Calculated properties

compound  space group  system  method  remark  result
LiAgCu<sub>4</sub>Ga<sub>2</sub>S<sub>8</sub>  Amm2  -  PBEsol+DMFT  -  largest paramagnetic-state d-shell local moment at long times 0.039 μB; maximum equal-time d-shell moment 0.485 μB; quasi-particle mass in units of the bare band mass 1.026
TiS3  P21/m  Co substituting for Ti, 12.5% Co  PBEsol+DMFT  -  largest paramagnetic-state d-shell local moment at long times 0.084 μB; maximum equal-time d-shell moment 1.452 μB
La<sub>2</sub>Co<sub>3</sub>NiSi<sub>4</sub> (lanthanum cobalt nickel silicide)  P-4m2  neutral cobalt monovacancy (V<sub>Co</sub>) (site 1 of 3), 30-atom cell  PBEsol+DMFT  -  largest paramagnetic-state d-shell local moment at long times 0.475 μB; maximum equal-time d-shell moment 1.442 μB
Fe2CuCo2NiGa2  P-4m2  -  PBEsol+DMFT  -  largest paramagnetic-state d-shell local moment at long times 2.240 μB; maximum equal-time d-shell moment 2.540 μB
Hf<sub>2</sub>MnCo<sub>3</sub> intermetallic  P6<sub>3</sub>/mmc  scandium on the hafnium site (Sc<sub>Hf</sub>), 1 in 12  PBEsol+DMFT  not the ground state  largest paramagnetic-state d-shell local moment at long times 1.111 μB; maximum equal-time d-shell moment 2.305 μB
CrPt<sub>2</sub>Ni intermetallic  P4/mmm  -  PBEsol+DMFT  -  largest paramagnetic-state d-shell local moment at long times 3.315 μB; maximum equal-time d-shell moment 3.609 μB
Fe11Si5  Pm-3m  Ir substituting for Si (site 3 of 3), 1 in 10  PBEsol+DMFT  -  largest paramagnetic-state d-shell local moment at long times 2.256 μB; maximum equal-time d-shell moment 2.564 μB
NiSeS  P2<sub>1</sub>3  -  PBEsol+DMFT  -  largest paramagnetic-state d-shell local moment at long times 0.272 μB; maximum equal-time d-shell moment 1.067 μB; quasi-particle mass in units of the bare band mass 1.535
ScIrCoGe (scandium iridium cobalt germanide)  F-43m  at 20 GPa  PBEsol+DMFT  -  largest paramagnetic-state d-shell local moment at long times 0.666 μB; maximum equal-time d-shell moment 1.469 μB; quasi-particle mass in units of the bare band mass 2.113
Hf<sub>3</sub>Ru<sub>4</sub>Zn intermetallic  R-3m  -  PBEsol+DMFT  -  largest paramagnetic-state d-shell local moment at long times 0.083 μB; maximum equal-time d-shell moment 1.440 μB; quasi-particle mass in units of the bare band mass 1.079
Mn<sub>2</sub>Pd<sub>3</sub>Au<sub>3</sub> intermetallic  Pmmm  -  PBEsol+DMFT  -  largest paramagnetic-state d-shell local moment at long times 4.083 μB; maximum equal-time d-shell moment 4.157 μB
CoNiMn<sub>2</sub> intermetallic  P4/mmm  -  PBEsol+DMFT  -  largest paramagnetic-state d-shell local moment at long times 3.471 μB; maximum equal-time d-shell moment 3.641 μB